DFT results

Ba3SrTa2O9 in P-3m1, (01-12) surface, ending in half a plane of O over Ta, from the bulk band edges; r²SCAN; surface electron affinity 1.51 eV
H3PO4 in Cm, monoclinic; HSE06+BSE; binding energy of the lowest direct exciton 1.441 eV; energy of the lowest bright exciton 6.785 eV; refractive index at 589 nm with excitons 1.587; vs lab value: H3PO4 (P21/c): refractive index 1.455 (at 589 nm, least principal value)
ScHfZnGa in P4mm; r²SCAN; net spin moment (with spin-orbit coupling) 0.08 μB per formula unit
ordered Mg0.75Cd0.25Te in P-43m, cubic, at a temperature of 300 K; r²SCAN+rVV10; lattice thermal conductivity 6.6 W/(m K); isotopically pure lattice thermal conductivity 6.7 W/(m K); lattice thermal conductivity in 100 nm grains 3.0 W/(m K); lattice thermal diffusivity 5.6 mm²/s; isochoric heat capacity 1.17 MJ/(m³ K); heat capacity weighted anharmonic linewidth percent of frequency 1.1
1T-CrTe2 in P-3m1; PBEsol; formation energy -0.15 eV/atom
Rh2KAs2 in I4/mmm, tetragonal; r²SCAN; bulk modulus 53 GPa
Ni2B in I4/mcm, tetragonal; r²SCAN; formation energy -0.29 eV/atom; vs lab value: formation enthalpy -63.8 kJ/mol (tetragonal, 298 K)
FeCo5 in C2/m; r²SCAN; elastic constant (C11) 354 GPa; elastic constant (C12) 142 GPa; elastic constant (C13) 115 GPa; elastic constant (C22) 350 GPa; elastic constant (C23) 114 GPa; elastic constant (C33) 396 GPa